With DFT-HSE06, we obtain for orthorhombic ordered Sn$_{0.5}$Ge$_{0.5}$O$_{2}$ in No. 65 (1:1 superlattice) an arithmetic mean of the Voigt and Reuss shear moduli of 120.4 GPa, a VRH Young's modulus of 308.2 GPa, a VRH Poisson's ratio of 0.280, a polycrystalline longitudinal elastic wave velocity v$_{l}$ of 7.694 km s⁻¹, a transverse acoustic velocity v$_{T}$ in polycrystalline form of 4.256 km s⁻¹ and a Debye temperature from elastic constants of 642.0 K.

With PET-MAD-S 1.6 (machine-learned potential), we obtain for TiSnPt10P2 in I4/mmm an arithmetic mean of the Voigt and Reuss shear moduli of 57.98 GPa, a VRH Young's modulus of 158.2 GPa, an elastic tensor component C$_{11}$ of 302.2 GPa, an elastic tensor component C$_{12}$ of 130.8 GPa, an elastic tensor component C$_{13}$ of 145.2 GPa and an elastic tensor component C$_{33}$ of 297.7 GPa.

With DFT (LDA), we obtain for tetragonal ordered TaPtAl$_{0.5}$In$_{0.5}$ in No. 115 an arithmetic mean of the Voigt and Reuss shear moduli of 80.44 GPa, a VRH Young's modulus of 211.8 GPa, an elastic tensor component C$_{11}$ of 308.3 GPa, an elastic tensor component C$_{12}$ of 119.1 GPa and an elastic tensor component C$_{13}$ of 150.1 GPa.

Calculations on cubic RuSrBa$_{2}$O$_{6}$ in No. 225 with PET-OMat-S (machine-learned potential) yield an arithmetic mean of the Voigt and Reuss shear moduli of 37.75 GPa, a VRH Young's modulus of 100.8 GPa, an elastic tensor component C$_{11}$ of 196.5 GPa, an elastic tensor component C$_{12}$ of 54.09 GPa, an elastic tensor component C$_{44}$ of 23.97 GPa and a VRH Poisson's ratio of 0.335.

Calculations on monoclinic Y$_{3}$LaSi$_{4}$ in No. 8 with PET-OMat-S (machine-learned potential) yield an arithmetic mean of the Voigt and Reuss shear moduli of 55.53 GPa, a VRH Young's modulus of 135.1 GPa, a VRH Poisson's ratio of 0.217, a polycrystalline longitudinal elastic wave velocity v$_{l}$ of 5.694 km s⁻¹, a transverse acoustic velocity v$_{T}$ in polycrystalline form of 3.425 km s⁻¹ and a Debye temperature from elastic constants of 398.2 K.

Calculations on tetragonal Ga$_{4}$CO$_{4}$ in No. 82 with SevenNet-l3i5+D3(BJ) (machine-learned potential) yield an arithmetic mean of the Voigt and Reuss shear moduli of 42.04 GPa, a VRH Young's modulus of 111.0 GPa, an elastic tensor component C$_{11}$ of 136.3 GPa, an elastic tensor component C$_{12}$ of 82.41 GPa, an elastic tensor component C$_{13}$ of 88.53 GPa and an elastic tensor component C$_{33}$ of 135.2 GPa.

Calculations on rhombohedral Ga$_{7}$NAs$_{6}$ in No. 146 with DFT-PBEsol yield an arithmetic mean of the Voigt and Reuss shear moduli of 46.59 GPa, a VRH Young's modulus of 116.6 GPa, an elastic tensor component C$_{11}$ of 148.4 GPa, an elastic tensor component C$_{12}$ of 46.99 GPa and an elastic tensor component C$_{13}$ of 38.13 GPa.

Calculations on cubic AgY$_{2}$Cd in No. 225 with PET-OMAD-S (machine-learned potential) yield an arithmetic mean of the Voigt and Reuss shear moduli of 21.96 GPa, a VRH Young's modulus of 59.05 GPa, an elastic tensor component C$_{11}$ of 78.55 GPa, an elastic tensor component C$_{12}$ of 55.78 GPa, an elastic tensor component C$_{44}$ of 34.02 GPa and a VRH Poisson's ratio of 0.345.

Calculations on triclinic Au$_{2}$SrBa$_{3}$O in No. 1 with MACE-MPA-0 (machine-learned potential) yield an arithmetic mean of the Voigt and Reuss shear moduli of 11.76 GPa, a VRH Young's modulus of 30.97 GPa, a frequency of the highest optical mode at Γ in the computed cell of 297.3 cm⁻¹, a total energy with respect to the Immm-ordered phase of 20.09 meV/atom, a VRH Poisson's ratio of 0.317 and a polycrystalline longitudinal elastic wave velocity v$_{l}$ of 2.617 km s⁻¹.

With PET-MAD-S 1.6 (machine-learned potential), we obtain for tetragonal Cu$_{2}$AgSiS$_{4}$ in No. 121 an arithmetic mean of the Voigt and Reuss shear moduli of 22.94 GPa, a VRH Young's modulus of 62.38 GPa, an elastic tensor component C$_{11}$ of 94.78 GPa, an elastic tensor component C$_{12}$ of 68.26 GPa, an elastic tensor component C$_{13}$ of 64.24 GPa and an elastic tensor component C$_{33}$ of 86.21 GPa.

Calculations on orthorhombic V$_{2}$Ti$_{2}$CN$_{3}$ in No. 65 with PET-OMat-S (machine-learned potential) yield an arithmetic mean of the Voigt and Reuss shear moduli of 164.8 GPa, a VRH Young's modulus of 410.7 GPa, a VRH Poisson's ratio of 0.246, a polycrystalline longitudinal elastic wave velocity v$_{l}$ of 9.347 km s⁻¹, a transverse acoustic velocity v$_{T}$ in polycrystalline form of 5.423 km s⁻¹ and a Debye temperature from elastic constants of 851.3 K.

Calculations on trigonal AlNaCs$_{2}$I$_{6}$ in No. 164 with PET-OMat-S (machine-learned potential) yield an arithmetic mean of the Voigt and Reuss shear moduli of 2.85 GPa, a VRH Young's modulus of 7.35 GPa, an elastic tensor component C$_{11}$ of 13.25 GPa, an elastic tensor component C$_{12}$ of 4.98 GPa, an elastic tensor component C$_{13}$ of 0.69 GPa and an elastic tensor component C$_{33}$ of 13.64 GPa.